Computed values

Crystal & Symmetry & Case & Functional & E$_{rel}$ (e⁻ capture at q = 0) [eV] & Average phonon energy for electron capture in charge state 0 [meV] & Lower limit on the Huang–Rhys factor for electron capture by a center of charge 0 & Classical electron capture barrier ΔE$_b$ (initial charge 0) [eV] & PL peak position for radiative electron capture by the 0 charge state [eV] \\
\hline
C & Fd$\bar{3}$m, cubic & substitutional Li impurity ($\mathrm{Li_{C}}$) & HSE06 & 0.34 & 75 & 4.6 & 4.91 & 2.60 \\